First-principles data

- Y₃O₃ICl₂ (#12): r2SCAN, on the structure from r2SCAN+rVV10, of the electrons alone index of refraction computed with r²SCAN 1.943, optical birefringence from the r2SCAN functional 0.143
- B₂As (#12): r2SCAN, on the structure from r2SCAN, of the electrons alone index of refraction computed with r²SCAN 2.901, optical birefringence from the r2SCAN functional 0.453
- sodium fluoride (NaF) (#67): r2SCAN, on the structure from r2SCAN+rVV10, of the electrons alone, at long wavelengths index of refraction computed with r²SCAN 1.306, optical birefringence from the r2SCAN functional 0.007 [lab value: NaF (Fm-3m): refractive index 1.32]
- lithium nitridoborate (Li₃BN₂) (#12): r2SCAN, on the structure from r2SCAN, of the electrons alone index of refraction computed with r²SCAN 1.904, optical birefringence from the r2SCAN functional 0.302